First-principles data

## V2Ni in Fmmm
r²SCAN results
unscreened plasma energy of free electrons: 5.41 eV
least unscreened plasma energy over polarisations: 4.64 eV
lowest plasmon: 14.01 eV
plasmonic quality −ε1/ε2 at 633 nm: 0.25
sunlight absorbed by an opaque piece: 35 %
daylight through a 10 nm film: 18 %

## Rh2GaSn in P4/mmm
r²SCAN results
unscreened plasma energy of free electrons: 4.71 eV
least unscreened plasma energy over polarisations: 3.96 eV
lowest plasmon: 17.60 eV
sunlight absorbed by an opaque piece: 42 %
daylight through a 10 nm film: 24 %
width of hyperbolic range: 0.00 eV